Calculations on Na3Ag3CuF8 (C2/m) with r2SCAN+U yield a Cu magnetic moment of 0.80 μ_B.

With r2SCAN+rVV10, we obtain for C6H9GdO9 (P21) a Gd magnetic moment of 6.89 μ_B.

With r²SCAN, we obtain for CoMgLa4 (C2/c) a Co magnetic moment of 0.91 μ_B.

With r²SCAN, we obtain for ZnIr2Mg2 (P4/mbm) an Ir magnetic moment of 0.25 μ_B.

With r²SCAN, we obtain for Hf5CoSn3 (P63/mcm) a Co magnetic moment of 1.35 μ_B.

With r2SCAN+U, we obtain for In3CeBr6 (P21/c) a Ce magnetic moment of 1.01 μ_B.

Calculations on Be5Co (F-43m) with r²SCAN yield a Co magnetic moment of 0.13 μ_B.

With r²SCAN, we obtain for In5ZnCo2 (P42/m) a Co magnetic moment of 0.59 μ_B.

With r2SCAN+U, we obtain for Cu3CrP4O16 (Pm) a Cr magnetic moment of 1.89 μ_B.

With r²SCAN, we obtain for Ta5Co (Cmmm) a Co magnetic moment of 1.49 μ_B.

Calculations on manganese chromate (MnCrO4) (Cmcm) with r2SCAN+U yield a Mn magnetic moment of 4.06 μ_B and a Cr magnetic moment of 0.32 μ_B.

With r²SCAN, we obtain for AlPtNb6 (Pm-3) a Nb magnetic moment of 0.07 μ_B and a Pt magnetic moment of 0.07 μ_B.

With r²SCAN, we obtain for SnCo4Hf (F-43m) a Hf magnetic moment of -0.33 μ_B, a Co magnetic moment of 1.72 μ_B and a Sn magnetic moment of 0.05 μ_B.

Calculations on ZnCoY (C2/m) with r²SCAN yield an Y magnetic moment of -0.16 μ_B, a Co magnetic moment of 1.49 μ_B and a Zn magnetic moment of -0.03 μ_B.

Calculations on CrV3P6O24 (R3) with r2SCAN+U yield a Cr magnetic moment of 2.39 μ_B.

With r2SCAN+U+rVV10, we obtain for VPb3Cl8 (C222) a V magnetic moment of 2.51 μ_B.

With r²SCAN, we obtain for ZrLi6KO6 (R-3m) an O magnetic moment of 0.16 μ_B.

With r2SCAN+U, we obtain for PuNiCs2O6 (C2/m) a Pu magnetic moment of 1.26 μ_B.

With r2SCAN+U, we obtain for PuAg2BaCl8 (P-1) a Pu magnetic moment of 3.92 μ_B.

With r2SCAN+rVV10, we obtain for GdTl9Se6 (I4/m) a Gd magnetic moment of 6.99 μ_B.

With r2SCAN+U, we obtain for Fe2CoNiSr4O12 (Cm) a Ni magnetic moment of 1.22 μ_B and a Co magnetic moment of 2.39 μ_B.

Calculations on KNaTaCl6 (P-31c) with r2SCAN+rVV10 yield a Ta magnetic moment of 0.56 μ_B.

With r²SCAN, we obtain for CaPuO8Se2 (P-1) a Pu magnetic moment of 1.64 μ_B.

Calculations on Am2PoO2 (I4/mmm) with r²SCAN yield an Am magnetic moment of 5.50 μ_B, a Po magnetic moment of -0.26 μ_B and an O magnetic moment of -0.09 μ_B.